Simulation summary

HfNiRhPt in Pmmm, orthorhombic | DFT (r2SCAN) | absolute local spin moment on Ni including SOC 0.53 Bohr magnetons | absolute local spin moment on Rh including SOC 0.21 Bohr magnetons | total spin moment M_spin with spin–orbit coupling (SOC) 0.65 μB per formula unit